Computed values

r2SCAN+U predicts that monoclinic FeScTaO₅ in No. 14 has a largest atomic moment of 3.37 μB and a lead of parallel spins over the best other order of -1 meV per magnetic atom.
r²SCAN predicts that rhombohedral Dy₆IrO₁₂ in No. 148 (remark: 4f moments left out; the magnetic order is undecided) has a largest atomic moment of 1.23 μB, a magnetisation of 0.14 T and a lead of parallel spins over the best other order of -3 meV per magnetic atom.